DFT results

- SrCrAs2O8 [C2/m, No. 12]: r2SCAN+U magnetic moment 0.0 μB per atom
- thallium nickel bromide Tl2NiBr5 [I4mm, No. 107]: r2SCAN+U+rVV10 formation energy -0.6 eV per atom